Simulation summary

Bi/AlSb(110) Schottky junction / r2SCAN / γ_int 0.63 J/m²
monoclinic C12H20N2O (P21) / r²SCAN+rVV10 / electron effective mass along the c axis 4.1 m₀ / electron effective mass along b 6.8 m₀
CuInTiS4 (Imma) / HSE06 + spin-orbit coupling / ratio of a-axis electrical conductivity to relaxation time at 300 K without doping 4e-05 ×10¹⁸ per Ω m s / ratio of a-axis electrical conductivity to relaxation time at 600 K without doping 0.029 ×10¹⁸ per Ω m s / ratio of a-axis electrical conductivity to relaxation time at 900 K without doping 0.36 ×10¹⁸ per Ω m s / intrinsic electrical conductivity in the b direction divided by the relaxation time at 300 K 1.3e-05 ×10¹⁸ per Ω m s / intrinsic electrical conductivity in the b direction divided by the relaxation time at 600 K 0.012 ×10¹⁸ per Ω m s / intrinsic electrical conductivity in the b direction divided by the relaxation time at 900 K 0.18 ×10¹⁸ per Ω m s
tetragonal LaVO4 (I41/amd) / r2SCAN / energy above the ground-state hull 0.0 meV atom⁻¹ / cohesive energy E_c 6.61 eV/atom / theoretical density 4.62 g cm⁻³
orthorhombic barium magnesium tetrafluoride (Cmcm), (110) facet, outermost layer F, subsurface Ba, from the bulk band edges / HSE06 / VBM depth below vacuum 8.44 eV
orthorhombic BaZnSnS4 (Fdd2), Sb_Sn defect, 16b site (0.11, 0.38, 0.75) / r²SCAN+rVV10 with HSE06 band edges / N_unpaired (q = +1) 0.00 / N_unpaired (q = 0) 1 / N_unpaired (q = -1) 0.00
trigonal Yb3P6O6N8 (P-3) / r²SCAN + spin-orbit coupling / magnitude of the valence-band spin splitting 0.00 meV / α (VB spin splitting) 0.00 eV Å / spin-orbit-induced spin splitting in the conduction band 0.00 meV / CB spin-splitting coefficient α 0.00 eV Å
B-type yttrium(III) oxide, (010) facet, outermost layer Y2O3, subsurface Y2O3 / r2SCAN / occupied surface-state energy referenced to the valence band top 0.24 eV / offset of the empty surface band minimum below the bulk CBM 0.87 eV / isotropic surface stress f (tensile positive) 0.3 N/m
triclinic Sr2Sc2Si2PN5 (P1) / DSH / theoretical direct gap E_g,dir 3.729 eV
V2O3F (Imma), at 300 K / r²SCAN+U / upper cut-off frequency enclosing 50% of the integrated spectral thermal conductivity κ(ω) 106 cm-1 / upper cut-off frequency enclosing 90% of the integrated spectral thermal conductivity κ(ω) 300 cm-1
AlInP2(100) [zincblende (110)]/CaMg2Bi2(0001) junction / r²SCAN+rVV10 / W_sep 0.92 J/m² / minimum interfacial distance 2.46 Å / interfacial dipole 1.23 eV
monoclinic PbTi2O6 (C2/m), Ti_Pb defect, reservoirs: phases into which the host would decompose / r²SCAN with HSE06 band edges (remark: further charges may be stable) / E_form at the VBM (q = +4) -3.63 eV / E_form at the VBM (q = +1) 0.29 eV / E_form at the VBM (q = 0) 1.22 eV / E_form at the VBM (q = -1) 3.54 eV / E_form at the VBM (q = -2) 4.91 eV